Compound & Space group & Functional & Unit cell volume (10 atoms) [Å³] \\
\hline
Pt₂Ni₃Al₅ & P4/mmm, no. 123 & PET-OMAD-S (machine-learned potential) & 127.5 \\